Compound & Space group & Functional & Result \\
\hline
indium aluminum nitride (In2AlN3) & I-4m2 & PET-OMat-S (machine-learned potential) & volume of the unit cell (Z = 2) 168.6 Å³ \\
cesium iron mercury arsenide (CsFeHgAs) & P4/nmm & PBE & volume of the conventional unit cell 230.8 Å³; number of formula units Z 2; volume per atom 28.85 Å³ \\
Ti-Mo compound Ti3Mo & Immm & r2SCAN+SOC & cell volume (8 atoms) 133.0 Å³ \\
W2Ir3RhAl2 & I4mm & HSE06 & cell volume V 222.8 Å³; number of formula units Z 2 \\
Cs2SnBr3I3 & Fmm2 & PBEsol & unit cell volume 1421 Å³; number of atoms in the cell 36 \\
SnTe3 & P4/mmm & MACE-MPA-0 (machine-learned potential) & volume of the conventional unit cell 130.7 Å³; number of formula units Z 1 \\
Fe2Nb4O13 & C2/m & r²SCAN & conventional cell volume 501.6 Å³; number of atoms in the cell 38; volume per atom 13.20 Å³ \\
Y2GeC & R-3m & r2SCAN+SOC & unit cell volume (hexagonal axes, 12 atoms) 249.6 Å³ \\
Li2CdSiO4 & I-42m & r²SCAN & unit-cell volume (16 atoms) 172.2 Å³; volume per atom 10.76 Å³ \\
SrFe4Si2P2 & I4/mmm & r²SCAN & cell volume (18 atoms) 247.3 Å³ \\
Ga2Al2As3Sb & Fmm2 & r²SCAN & conventional cell volume (32 atoms) 777.8 Å³ \\
Pb3SnSe2S2 & C2/m & r2SCAN+rVV10 & volume of the unit cell (16 atoms) 432.3 Å³ \\
zirconium nitride (Zr6N5) & C2/m & r²SCAN & unit cell volume (Z = 2) 289.7 Å³ \\
monoclinic AlGaO3 & C2/m & SevenNet-l3i5 (machine-learned potential) & unit-cell volume (20 atoms) 208.0 Å³ \\
Sr2ZnPBi & P21/m & MACE-MPA-0 (machine-learned potential) & unit cell volume (Z = 2) 316.8 Å³; volume per atom 31.68 Å³ \\
gold chloride (AuCl) & P63mc & MACE-MPA-0+D3(BJ) (machine-learned potential) & unit-cell volume 93.62 Å³; number of atoms in the cell 4 \\
Ac4Cd4As3PO4 & I4mm & r²SCAN & unit cell volume 703.2 Å³; number of formula units Z 2 \\
In5GaAs4Sb2 & C222 & HISS & unit cell volume (Z = 2) 694.5 Å³ \\
Zn4Sn3GeN8 & P1 & PBEsol & unit cell volume 205.9 Å³; number of formula units Z 1 \\
tin oxide (SnO2) & P63mc & PBE+D3(BJ) & unit cell volume (Z = 2) 79.63 Å³ \\
titanium vanadium nitride (Ti5V3N2) & I4/mmm & HSE06 & conventional cell volume 265.3 Å³; number of formula units Z 2 \\
potassium scandium indium sulfide (KSc2InS4) & P2/m & r2SCAN+rVV10 & volume of the conventional unit cell 179.8 Å³; number of atoms in the cell 8 \\
Li-Sr compound Li23Sr6 & Fm-3m & r²SCAN & conventional cell volume 3329 Å³; number of atoms in the cell 116 \\
HfWIn4 & F-43m & HSE06 & conventional cell volume (Z = 4) 500.0 Å³; volume per atom 20.84 Å³ \\